First-principles data

With r2SCAN meta-GGA, we obtain for a (110)-oriented YTi₂Co₃ surface (P4/mmm) (film thickness 6.3 Å) a mean NN distance of 2.494 Å, a film thickness measured between the outermost atomic centers of 5.168 Å and a minimum distance between any two atoms of 2.338 Å.